Computed values

IrLaGeN (#129)
functional: r2SCAN
energy above hull: 0.0 meV/atom
cohesive energy: 5.97 eV/atom
states at Fermi level: 0.27 per eV per atom
unenhanced Sommerfeld coefficient: 2.56 mJ/(mol K²)
density: 9.92 g/cm³
formation energy with spin-orbit coupling: -1.025 eV/atom

CuSc$_{6}$Se$_{2}$ (#189)
functional: r2SCAN
energy above hull: 82 meV/atom
cohesive energy: 4.48 eV/atom
states at Fermi level: 0.95 per eV per atom
unenhanced Sommerfeld coefficient: 20.07 mJ/(mol K²)
density: 4.56 g/cm³

GaMnBa$_{2}$Te$_{5}$ (#36)
functional: r2SCAN+rVV10
energy above hull: 69 meV/atom
cohesive energy: 3.74 eV/atom
states at Fermi level: 0.21 per eV per atom
unenhanced Sommerfeld coefficient: 4.41 mJ/(mol K²)
density: 5.63 g/cm³
formation energy with spin-orbit coupling: -1.134 eV/atom

AlAg$_{2}$ (#189)
functional: r2SCAN
energy above hull: 2 meV/atom
cohesive energy: 3.17 eV/atom
states at Fermi level: 0.26 per eV per atom
unenhanced Sommerfeld coefficient: 1.83 mJ/(mol K²)
density: 8.17 g/cm³
lab value: AlAg2 (Mg type (hP2), P63/mmc): density 8.12 g/cm³

Ga$_{4}$Zn$_{3}$RhSr$_{2}$ (#115)
functional: r2SCAN
energy above hull: 65 meV/atom
cohesive energy: 2.93 eV/atom
states at Fermi level: 0.44 per eV per atom
unenhanced Sommerfeld coefficient: 10.3 mJ/(mol K²)
density: 6.29 g/cm³

Mn$_{2}$YC$_{2}$ (#70)
functional: r2SCAN
energy above hull: 69 meV/atom
cohesive energy: 5.39 eV/atom
states at Fermi level: 0.40 per eV per atom
unenhanced Sommerfeld coefficient: 4.75 mJ/(mol K²)
density: 6.21 g/cm³

Ta$_{4}$AgS$_{8}$ (#194)
functional: r2SCAN
energy above hull: 0.0 meV/atom
cohesive energy: 5.61 eV/atom
states at Fermi level: 0.40 per eV per atom
unenhanced Sommerfeld coefficient: 12.3 mJ/(mol K²)
density: 6.96 g/cm³
formation energy with spin-orbit coupling: -1.120 eV/atom

In$_{2}$Ti$_{2}$N (#166)
functional: r2SCAN
energy above hull: 35 meV/atom
cohesive energy: 4.72 eV/atom
states at Fermi level: 0.56 per eV per atom
unenhanced Sommerfeld coefficient: 6.65 mJ/(mol K²)
density: 6.84 g/cm³